First-principles data

[r²SCAN+rVV10] monoclinic BaAs (C2/m): volume of the unit cell = 263.6 Å³, number of atoms in the cell = 8, volume per atom = 32.95 Å³